{"formula": "Pd2PtAl", "sg": "P4/mmm", "xc": "HSE03", "calculated VBM–CBM gap [eV]": 0.00}
{"formula": "Cs2KRbCa4Sb4", "sg": "I4mm", "xc": "r²SCAN", "remark": "doubtful", "hole effective mass (harmonic mean over directions) [m_e]": 3.036}
{"formula": "Mg4RhAgAu2", "sg": "R-3m", "xc": "r²SCAN", "bulk modulus K [GPa]": 95}
{"formula": "M'-YTaO4", "sg": "P2/c", "case": "(11-1) surface, ending in O over 2 O, from the bulk band edges", "xc": "r²SCAN", "VBM depth below vacuum [eV]": 7.51}
{"formula": "Y2ScInO", "sg": "P4/mmm", "xc": "GGA-PBEsol", "single-crystal elastic constant C33 [GPa]": 168.4, "single-crystal elastic constant C44 [GPa]": 63.67, "ħω_p (directional average) [eV]": 3.701, "bare in-plane plasma frequency ω_p,ab [eV]": 3.787, "Drude plasma energy ħω_p along the c axis [eV]": 3.522, "⟨ρλ⟩ (orientational average) [10⁻¹⁶ Ω m²]": 14.13}
{"formula": "AgAl4Si", "sg": "I4_1/amd", "xc": "HSE", "density of electronic states g(E) within roughly 0.4 eV on either side of the Fermi level [states/eV per atom]": 0.260}
{"formula": "HfFe4P2", "sg": "P4_2/mnm", "xc": "r²SCAN", "E_form [eV per atom]": -0.57}
{"formula": "SiO2(100) [I-42d] grown on Th3P4(110) [I-43d]", "xc": "r2SCAN+rVV10", "shortest film–substrate distance [Å]": 2.14}
{"formula": "Zn2SiO4-III", "sg": "Pnma", "case": "CB electrons", "xc": "r2SCAN + SOC", "maximum S²σ/τ at 300 K [×10¹⁰ W/(m K² s)]": 2.5, "maximum S²σ/τ at 600 K [×10¹⁰ W/(m K² s)]": 7.0, "maximum S²σ/τ at 900 K [×10¹⁰ W/(m K² s)]": 13}
{"formula": "AlP(110) [F-43m] grown on Ge(110) [Fd-3m], coincidence cell 3", "xc": "r2SCAN+rVV10", "work of separation [J m-2]": 1.70, "shortest film–substrate distance [Å]": 2.39, "dipole-induced potential shift at the interface [eV]": 0.0564}
{"formula": "CaPb2O5", "sg": "C2/c", "xc": "GGA-PBEsol", "electron effective mass [m_e]": 0.21}
{"formula": "BaCuSeF", "sg": "P4/nmm", "case": "Ba vacancy, in the growth that favours it most", "xc": "r2SCAN with HSE06 band edges", "remark": "further charges may be stable", "defect formation energy of the -2 charge state for E_F at the valence band edge [eV]": 2.27}
{"formula": "GaPSe2S2", "sg": "C2", "xc": "r2SCAN+rVV10", "principal EFG component V_zz at the Se site [×10²¹ V/m²]": 41.3, "asymmetry parameter η of the Se EFG tensor": 0.97, "principal EFG component V_zz at the S site [×10²¹ V/m²]": 17.6, "asymmetry parameter η of the S EFG tensor": 0.82, "absolute value of the nuclear quadrupole coupling constant of sulfur [MHz]": 29.6, "highest zero-field quadrupole resonance frequency of the S nuclei [MHz]": 16.4}
{"formula": "double perovskite Sm2NiMnO6", "xc": "r2SCAN+U", "principal EFG component V_zz at the Ni site [×10²¹ V/m²]": -1.04, "asymmetry parameter η of the Ni EFG tensor": 0.64, "absolute value of the nuclear quadrupole coupling constant of nickel [MHz]": 4.08, "highest zero-field quadrupole resonance frequency of the Ni nuclei [MHz]": 2.17, "principal EFG component V_zz at the Mn site [×10²¹ V/m²]": 0.85, "asymmetry parameter η of the Mn EFG tensor": 0.56}
{"formula": "Y2HgOsO8", "sg": "Cmmm", "xc": "HSE", "calculated lowest direct bandgap [eV]": 1.50, "calculated band gap with SOC [eV]": 1.20, "calculated smallest direct gap including spin–orbit coupling (SOC) [eV]": 1.35}
{"formula": "Rh2AgCu3", "sg": "P4/mmm", "xc": "r2SCAN+rVV10", "E_form [eV per atom]": 0.12}
{"formula": "Cs2SrCl4", "sg": "I4/mmm", "xc": "r²SCAN", "wavenumber of the lowest-lying optical phonon at the Brillouin zone centre (negative if imaginary) [cm-1]": 13.62, "ε_∞ (isotropic average)": 2.354, "zero-frequency electronic refractive index (directional average)": 1.534, "optical anisotropy Δn (n_e − n_o)": 0.011}
{"formula": "Zr4Al11Ge", "sg": "Pmmm", "xc": "r²SCAN", "imaginary part of the dielectric constant due to interband transitions at 3 eV": 20, "imaginary part of the dielectric constant due to interband transitions at 5 eV": 13}
{"formula": "Ca3Ni7Ge2", "sg": "R-3m", "xc": "HSEsol", "calculated VBM–CBM gap [eV]": 0.00}
{"formula": "Os4Al3Si", "sg": "P4/mmm", "xc": "HSE", "wavenumber of the lowest-lying optical phonon at the Brillouin zone centre (negative if imaginary) [cm-1]": 71.58}
{"formula": "orthorhombic Ruddlesden–Popper La4Ni3O10", "sg": "Cmce", "xc": "r²SCAN", "mass per unit volume [g cm⁻³]": 7.15, "energy relative to competing phases [meV per atom]": -2, "atomization energy per atom [eV per atom]": 6.11, "density of states at the Fermi energy [per eV per atom]": 0.11, "experiment": "La4Ni3O10 (Fmmm): density = 7.16 g/cm³ (powder, 298 K, from literature cell parameters, X-ray density)"}
{"formula": "4H-SnSe2", "xc": "G0W0@r2SCAN (with r2SCAN's spin-orbit coupling added)", "smallest direct bandgap in single-shot GW (G₀W₀) with spin–orbit effects [eV]": 1.53, "calculated offset of the smallest direct gap above the band gap in G0W0 with SOC [eV]": 0.30}
{"formula": "BiGa2AlN4", "sg": "Aem2", "xc": "HSE", "total-energy difference E − E(ordered I-4) [meV per atom]": 2.118}
{"formula": "Ti4Nb4Ir", "sg": "I4/mmm", "xc": "r²SCAN", "bare plasma frequency ω_pl [eV]": 3.77, "Fermi velocity v_F (rms) [×10⁵ m/s]": 2.60, "electrical resistivity times electron MFP [×10⁻¹⁶ Ω m²]": 9.76, "lowest plasma frequency ω_p [eV]": 2.88, "maximum plasma energy ħω_p [eV]": 5.09, "ρλ product along the best axis [×10⁻¹⁶ Ω m²]": 5.54}
{"formula": "Ca2Ni2Sn", "sg": "Immm", "case": "Mössbauer signal from 119Sn nuclei", "xc": "r²SCAN", "Sn Mössbauer isomer shift with respect to CaSnO3 or SnO2 [mm/s]": 1.71, "tin quadrupole splitting Δ [mm/s]": 0.50, "principal EFG component V_zz at the Sn site [×10²¹ V/m²]": -5.70, "asymmetry parameter η of the Sn EFG tensor": 0.62}
{"formula": "BeAl2C2", "sg": "P-4m2", "xc": "HSE06 with spin-orbit coupling", "E_g,dir − E_g (HSE06+SOC) [eV]": 0.20, "decrease in the HSE06 bandgap on including SOC [eV]": 0.01}
{"formula": "wurtzite AlN", "case": "Si(Al)–Ti(Al) complex", "xc": "HSE", "(2+/+) CTL above the VBM [eV]": 2.89, "(2+/+) CTL below the CBM [eV]": 2.71, "(+/0) CTL above the VBM [eV]": 4.37, "donor ionization energy (+/0) [eV]": 1.23, "acceptor ionization energy (0/−) [eV]": 5.51, "(0/−) CTL below the CBM [eV]": 0.09}
{"formula": "V6PtSi", "sg": "Pm-3", "xc": "TPSS", "remark": "doubtful: it includes the strain energy of another functional's geometry", "E_form [eV per atom]": -0.45}
{"formula": "Ag2GeO3", "sg": "P2_12_12_1", "case": "F(i) defect", "xc": "r2SCAN, against HSE06's band edges", "acceptor charge transition level referenced to the VBM [eV]": 0.65, "depth of the defect's deepest level from the nearer band edge [eV]": 0.65}
{"formula": "SrSn2Se4", "sg": "Pnma", "xc": "r2SCAN+rVV10", "E_form [eV per atom]": -0.94}
{"formula": "ZrPd6Au2", "sg": "C2/m", "case": "Vac(Zr)⁰ defect, 36-atom supercell", "xc": "HSE", "density of electronic states g(E) within roughly 0.4 eV on either side of the Fermi level [states/eV per atom]": 0.398}
{"formula": "KNaCuSi4O10", "sg": "P-1", "case": "(001) surface plane, terminated by 2 O, with NaCu beneath, from the bulk band edges", "xc": "r²SCAN", "VBM depth below vacuum [eV]": 6.62}